DFT-PBEsol predicts that BaSrTe2 in P4/mmm (at p = 3 GPa) has a lowest Γ-point phonon frequency excluding acoustic modes (imaginary reported as negative) of 39.53 cm^-1.
DFT-r2SCAN gives Co2AlGe2 in P-3m1 ((0001) in-plane biaxial strain of -2%) a lowest Γ-point phonon frequency excluding acoustic modes (imaginary reported as negative) of 156.7 cm^-1.
EAM (force field) gives CoNiCuAl3 in P3m1 a lowest Γ-point phonon frequency excluding acoustic modes (imaginary reported as negative) of 92.14 cm^-1.
SevenNet-0 (machine-learned potential) gives Pd3LiAg2O6 in P2/m a lowest Γ-point phonon frequency excluding acoustic modes (imaginary reported as negative) of 70.94 cm^-1.
DFT-r2SCAN gives CaV2O5 in Pmmn a lowest Γ-point phonon frequency excluding acoustic modes (imaginary reported as negative) of 92.15 cm^-1.
DFT-HSE06 predicts that aluminium diboride in P6/mmm (+0.5% axial strain in the [0001] direction) has a lowest Γ-point phonon frequency excluding acoustic modes (imaginary reported as negative) of 295.5 cm^-1.
BEEF-vdW gives Mg3HgO4 in P-6m2 a lowest Γ-point phonon frequency excluding acoustic modes (imaginary reported as negative) of -194.3 cm^-1.
DFT-r2SCAN gives chalcopyrite CuGaSe2 in I-42d (+0.8% uniaxial strain along [100]) a lowest Γ-point phonon frequency excluding acoustic modes (imaginary reported as negative) of 65.20 cm^-1.